First-principles data

AlGa₂PAs₂ (space group C2/m, No. 12) by LDA => volume of the unit cell 209.9 Å³, number of atoms in the cell 12
rubidium bismuth oxide RbBiO₂ (space group C2/c, No. 15) by AM05 => volume of the unit cell (Z = 4) 348.3 Å³, volume per atom 21.77 Å³
CsMgHF₂ (space group P4/mmm, No. 123) by r²SCAN+rVV10 => volume of the unit cell (5 atoms) 73.55 Å³
Y₃Ir₂Sn₄ intermetallic (space group C2/m, No. 12) by r2SCAN => volume of the unit cell (18 atoms) 424.3 Å³
barium bismuth magnesium oxide Ba₂BiMgO₆ (space group Fm3̄m, No. 225) by r²SCAN+rVV10 => volume of the unit cell (Z = 4) 574.0 Å³
ThSF2 (space group Cmcm) by r2SCAN => volume of the unit cell (16 atoms) 265.9 Å³, volume per atom 16.62 Å³
Ge₃S₅Se (space group Cm, No. 8) by HSE06+D3(BJ) => volume of the unit cell (18 atoms) 346.1 Å³
GeAs2Te4 (space group R-3m) by vdW-DF3-opt2 => volume of the unit cell (hexagonal axes, Z = 3) 581.5 Å³
Ta₇Co intermetallic (space group Pm3̄, No. 200) by HSE06 => volume of the unit cell 137.3 Å³, number of formula units Z 1
ZrFeGa₅ intermetallic (space group P4/mmm, No. 123) by PET-OMat-S (machine-learned potential) => volume of the unit cell 114.7 Å³, number of formula units Z 1
lithium zirconate (space group C2/c, No. 15) by r²SCAN+rVV10 => volume of the unit cell 488.6 Å³, number of formula units Z 8, volume per atom 10.18 Å³
AuSbSe2 (space group R-3m) by PET-OMAD-S (machine-learned potential) => volume of the unit cell (hexagonal axes) 362.6 Å³, number of atoms in the cell 12, volume per atom 30.22 Å³